We ran r²SCAN+rVV10 shifted to the HSE06 gap on monoclinic BaP3 (space group #12) and found that its n_∞ is 2.99, its clamped-ion dielectric permittivity ε(∞) is 8.94, its 589 nm refractive index is 3.59, its zero-frequency electronic birefringence Δn(0) is 0.206, its Δn(589 nm) is 0.511 and its lowest photon energy with direct absorption coefficient α_dir ≥ 1 μm⁻¹ is 1.64 eV.

We ran DFT (r2SCAN) on tetragonal Cs2CuF6 (space group #139) and found that its electric field gradient V_zz at Cs is -0.40 ×10²¹ V/m², its η_Q(Cs) is 0.00, its Cs NQCC (absolute value) is 0.034 MHz, its Cs NQR frequency ν_NQR (highest line) is 0.007 MHz, its electric field gradient V_zz at Cu is 14.4 ×10²¹ V/m² and its η_Q(Cu) is 0.00.

When orthorhombic YCuO3 (space group #62) (temperature: 600 K) is calculated with DFT (r2SCAN), the third-order anharmonic force in classically sampled thermal configurations as a percent of the harmonic force is 22, the percent 4-phonon contribution to τ⁻¹ of heat-carrying phonons is 8 and the Wigner coherence term as a percentage of total κ_L is 11.

When CrCo5 (space group C2/m) is calculated with DFT-PBEsol (remark: doubtful), the closest atom–atom distance is 2.434 angstrom.